Computed values

crystal  space group  functional  result
MgHf(BO3)2  R-3  r2SCAN+rVV10  cell volume (hexagonal axes) 290.1 Å³; number of formula units Z 3
Li2CdSiSeTe3  Cm  DFT-PBEsol  unit cell volume 446.3 Å³; number of formula units Z 2; volume per atom 27.89 Å³